{"formula": "Ca2CrWO8", "sg": "I-4m2", "xc": "PBEsol+U", "cell volume [Å³]": 340.8, "number of formula units Z": 2, "volume per atom [Å³]": 14.20}
{"formula": "BAl3N3Sb", "sg": "#156", "xc": "r²SCAN+rVV10", "cell volume (Z = 1) [Å³]": 107.8}
{"formula": "Al2Cu2NiPtTa2", "sg": "#115", "xc": "DFT (PBEsol)", "cell volume (Z = 1) [Å³]": 112.5}
{"formula": "WTa", "sg": "#221", "xc": "DFT (PBEsol)", "cell volume (Z = 1) [Å³]": 33.11, "volume per atom [Å³]": 16.55}
{"formula": "Pd4SrBaSi2", "sg": "#187", "xc": "r2SCAN meta-GGA", "cell volume [Å³]": 175.0, "number of atoms in the cell": 8}
{"formula": "Ag3AsSe4", "sg": "I-42m", "xc": "r²SCAN+rVV10", "cell volume (16 atoms) [Å³]": 410.4}
{"formula": "MgZn3S3Se", "sg": "R3m", "xc": "r2SCAN meta-GGA", "cell volume (hexagonal axes) [Å³]": 506.5, "number of formula units Z": 3, "volume per atom [Å³]": 21.10}
{"formula": "SrHN", "sg": "I4mm", "xc": "DFT (PBEsol)", "cell volume (Z = 2) [Å³]": 83.63}
{"formula": "CuSbS2", "sg": "#160", "xc": "r2SCAN meta-GGA", "cell volume (hexagonal axes, Z = 3) [Å³]": 261.6}
{"formula": "ordered Mg0.5Hg0.5Br2", "sg": "#115", "xc": "PBE+D3", "cell volume (6 atoms) [Å³]": 197.1}
{"formula": "BaMnCrO6", "sg": "P21/m", "xc": "r²SCAN+U", "cell volume (18 atoms) [Å³]": 255.6}
{"formula": "Zr4Si4Te2SeS", "sg": "#40", "xc": "MACE-MPA-0 (machine-learned potential)", "remark": "doubtful: it relaxed to a cell whose proportions differ from the given one's by over 8%", "cell volume (48 atoms) [Å³]": 1001}
{"formula": "GaZn3Sc6", "sg": "#11", "xc": "r2SCAN meta-GGA", "cell volume [Å³]": 394.0, "number of atoms in the cell": 20, "volume per atom [Å³]": 19.70}
{"formula": "Pd2ZrYSb2", "sg": "#164", "xc": "DFT-LDA", "cell volume [Å³]": 120.6, "number of atoms in the cell": 6}
{"formula": "BiAu5", "sg": "#155", "xc": "DFT (PBE)", "cell volume (hexagonal axes, 18 atoms) [Å³]": 361.3}
{"formula": "MnFeF5", "sg": "Ima2", "xc": "r²SCAN+U", "cell volume [Å³]": 332.1, "number of atoms in the cell": 28}
{"formula": "vacancy-ordered double perovskite Cs2TeCl6", "xc": "MS2", "cell volume (Z = 4) [Å³]": 1196}
{"formula": "FeAg", "sg": "P4/mmm", "xc": "r2SCAN meta-GGA", "cell volume (2 atoms) [Å³]": 29.88}
{"formula": "Pt2SrGe", "sg": "#194", "xc": "PET-MAD-S 1.6 (machine-learned potential)", "cell volume [Å³]": 176.6, "number of formula units Z": 2}
{"formula": "NiAgSn2Al2", "sg": "P-6m2", "xc": "PET-OMat-S (machine-learned potential)", "cell volume [Å³]": 118.9, "number of atoms in the cell": 6}
{"formula": "Dy2Ba3P4S16", "sg": "#60", "xc": "revPBE+D3", "cell volume (100 atoms) [Å³]": 2378, "volume per atom [Å³]": 23.78}
{"formula": "α-Ta", "xc": "r2SCAN meta-GGA", "cell volume (2 atoms) [Å³]": 36.09}
{"formula": "TiHf2ZrO8", "sg": "#6", "xc": "DFT-LDA", "cell volume [Å³]": 230.6, "number of atoms in the cell": 12}
{"formula": "MoLa2SbSe2", "sg": "#115", "xc": "DFT-LDA", "cell volume (Z = 1) [Å³]": 150.5}
{"formula": "GaAu", "sg": "#65", "xc": "r2SCAN meta-GGA", "cell volume [Å³]": 74.50, "number of atoms in the cell": 4, "volume per atom [Å³]": 18.63}
{"formula": "zincblende CdS", "xc": "r²SCANh", "cell volume [Å³]": 202.4, "number of formula units Z": 4, "volume per atom [Å³]": 25.30}
{"formula": "CoNi3S4", "sg": "P-43m", "xc": "MACE-MPA-0 (machine-learned potential)", "cell volume [Å³]": 131.0, "number of atoms in the cell": 8, "volume per atom [Å³]": 16.38}
{"formula": "VZr3O8", "sg": "#221", "xc": "SevenNet-l3i5 (machine-learned potential)", "cell volume (12 atoms) [Å³]": 130.7}
{"formula": "Cd4BeS5", "sg": "#119", "xc": "DFT (PBEsol)", "cell volume [Å³]": 445.4, "number of atoms in the cell": 20}
{"formula": "ZnIrBa2N", "sg": "#123", "xc": "r2SCAN meta-GGA", "cell volume (5 atoms) [Å³]": 128.2}
{"formula": "K2YBiS4", "sg": "P2/m", "xc": "PET-OMat-S (machine-learned potential)", "cell volume (8 atoms) [Å³]": 216.2}
{"formula": "ScFr3F6", "sg": "#87", "xc": "DFT (PBEsol)", "cell volume (20 atoms) [Å³]": 451.6}